Mg2Pd2In (Immm) by DFT-r2SCAN -> position of the reflectivity dip 460 nm, reflectivity at the dip wavelength 46 %
Br6LaNaSr (P3) by DD-PBE0 -> calculated widest DOS gap near the Fermi level EF 6.084 eV, calculated E_gap (HOMO-LUMO) 6.084 eV
F9MgNa2Rb3 (P-3m1) by DFT-r2SCAN -> average partial charge on rubidium by Bader partitioning 0.91 e, average partial charge on sodium by Bader partitioning 0.90 e, average partial charge on magnesium by Bader partitioning 1.79 e, average partial charge on fluorine by Bader partitioning -0.70 e
GaGeN2Ti4 (P-6m2) by DFT-r2SCAN -> size of the Ge NMR quadrupolar coupling CQ 92.8 MHz, frequency of the uppermost Ge NQR line 15.5 MHz, electric field gradient (EFG) Vzz at nitrogen nuclei 0.15 ×10²¹ V/m², EFG asymmetry (N) 0.00, size of the N NMR quadrupolar coupling CQ 0.074 MHz, frequency of the uppermost N NQR line 0.055 MHz
ClHSc (R-3m), (0001)-oriented surface, outermost layer Cl, subsurface Sc by r²SCAN+rVV10 -> energy per unit area to cleave the crystal 15.8 meV/Å^2, direction-averaged surface stress (tensile positive) 0.0 N/m
c-BN(100)/Ba2MgWO6(100) stack by r²SCAN+rVV10 with HSE06 band edges -> band offset VBM(BN) − VBM(Ba2MgWO6) 2.05 eV, band offset CBM(BN) − CBM(Ba2MgWO6) 3.55 eV
Cr2NiO24P6V3 (P1) by r²SCAN+U -> electric field gradient (EFG) Vzz at nickel nuclei 0.70 ×10²¹ V/m², EFG asymmetry (Ni) 0.40, size of the Ni NMR quadrupolar coupling CQ 2.75 MHz, frequency of the uppermost Ni NQR line 1.41 MHz
Cu2HgSe4Sn (Pmn21) by r²SCAN+rVV10 (remark: may be too low, without LO-TO splitting) -> upper limit of the phonon spectrum 238 cm-1